Computed values

DFT-r2SCAN predicts that CaH7Zr2 (I4mm, #107) has a cell volume of 182.0 Å³ and a number of atoms in the cell of 20.

AM05 gives hcp Al (P6_3/mmc, #194) a cell volume (2 atoms) of 32.43 Å³ and a volume per atom of 16.21 Å³.

SevenNet-l3i5+D3(BJ) (machine-learned potential) predicts that Nb2O3 (R-3, #148) has a cell volume (hexagonal axes) of 832.5 Å³ and a number of formula units Z of 12.

DFT-HSE06 gives C2TaZr (R-3m, #166) a cell volume (hexagonal axes, 12 atoms) of 142.1 Å³.

DFT-r2SCAN gives AlHg2LiSe4 (I-4, #82) a cell volume (16 atoms) of 415.5 Å³.

WC gives tetragonal gamma-AlLiO2 a cell volume of 169.9 Å³, a number of formula units Z of 4 and a volume per atom of 10.62 Å³.

MACE-MPA-0+D3(BJ) (machine-learned potential) gives chalcopyrite As2CdSn a cell volume (16 atoms) of 452.0 Å³.

DFT-r2SCAN predicts that Al3Co3Si (R-3m, #166) has a cell volume (hexagonal axes) of 260.4 Å³ and a number of formula units Z of 3.